Q: What does r2SCAN give for Cu2ZnMnS4 (I-42m)?
A: The Cu–S nearest-neighbor distance is 2.27 Å, the Mn–S nearest-neighbor distance is 2.31 Å and the Zn–S nearest-neighbor distance is 2.33 Å.

Task: estimate the r2SCAN result for Ca2 O4 Ti1 (Pnma, no. 62) (T/K = 300).
Answer: cubic-to-harmonic force ratio in percent at classical thermal displacements 15, four-phonon share of heat-carrying phonon scattering in per cent 4 and Wigner coherence term as a percentage of total κL 6

Task: estimate the r²SCAN+U result for Ac2 Na1 O6 W1 (R3̄, no. 148).
Answer: magnetic moment at the W site 0.43 μB

Q: What does r2SCAN give for the (151) Ge2 Sc1 surface (Cmcm, no. 63)?
A: The specific surface energy is 1.13 J/m².

Task: estimate the r²SCAN+D3(BJ)+SOC result for Au1 Hg2 In1 S4 (Pmn2₁, no. 31) (remark: doubtful: it includes the strain energy of another functional's geometry).
Answer: E_form -0.37 eV/atom

Q: What does r²SCAN+rVV10 give for Y8Ge3Te4S (R-3m)?
A: The E_form is -1.59 eV/atom.

Task: estimate the r2SCAN result for Ga2 Mg1 Pt1 (Cmcm, no. 63).
Answer: hyperbolic bandwidth 0.00 eV and average interband ε₂ between 800 and 2500 nm 31

Q: What does r²SCAN+rVV10 give for I6 K1 Nb1 (F4̄3m, no. 216)?
A: The mean atomic volume is 44.4 Å3/atom.

Q: What does r²SCAN+rVV10 give for Sb1 Sn5 Te4 (I4/m, no. 87) (remark: metallic, and in good metals electrons carry most of the heat)?
A: The ratio of bulk modulus to shear modulus is 1.94, the speed of sound (longitudinal) is 3.51 km s⁻¹, the vt is 1.94 km s⁻¹, the average acoustic velocity is 2.16 km s⁻¹, the Debye temp. is 205 K and the minimum lattice thermal conductivity κ_min is 0.42 W/m·K.

Task: estimate the r2SCAN result for Co1 Fe6 V1 (P4/mmm, no. 123).
Answer: mean Bader atomic volume of vanadium 10.2 Å³, mean Bader atomic volume of iron 12.0 Å³ and mean Bader atomic volume of cobalt 12.0 Å³

Q: What does r²SCAN+rVV10 give for As2 Pd1 Rb4 S8 (P1̄, no. 2)?
A: The electron effective mass m* along a direction tilted 11° from the reciprocal axis a* is 1.0 m_0, the effective electron mass at 11° to the c direction is 3.7 m_0 and the electron effective mass m* along a direction tilted 4° from the reciprocal axis b* is 8.4 m_0.

Q: What does r2SCAN give for BaCuInS3 (Cmcm)?
A: The incompressibility is 58 GPa.